First-principles data

MS-B86bl predicts that ScSnIO6 [P312] has an average electron effective mass of 0.60 m_e.

r2SCAN gives Pb6Cd4Se4TeS5 [Pm] an average electron effective mass of 0.19 m_e.